| compound | symmetry | case | theory | result |
|---|---|---|---|---|
| B2 ZrRu | - | - | r²SCAN+DMFT at 600 K with a fixed double counting | magnetic-ion share of the DMFT DOS at the gap edge where that share is smaller (0 if gapless or if a wide band sets the gap) 0.00 % |
| Mn2VGa | P4/mmm | - | PBEsol+DMFT at 600 K with a fixed double counting | magnetic-ion share of the DMFT DOS at the gap edge where that share is smaller (0 if gapless or if a wide band sets the gap) 0.00 %; mean long-time local moment on manganese in dynamical mean-field theory 1.69 Bohr magnetons |
| Mo2Mn3Si | P63/mmc | double counting: fixed, kelvin: 600 | PBEsol+DMFT at 600 K with a fixed double counting | magnetic-ion share of the DMFT DOS at the gap edge where that share is smaller (0 if gapless or if a wide band sets the gap) 0.00 % |
| FeNi3Al2 | P-3m1 | double counting: fixed, bands: pbesol, kelvin: 600 | PBEsol+DMFT at 600 K with a fixed double counting | magnetic-ion share of the DMFT DOS at the gap edge where that share is smaller (0 if gapless or if a wide band sets the gap) 0.00 %; mean long-time local moment on iron in dynamical mean-field theory 2.41 Bohr magnetons |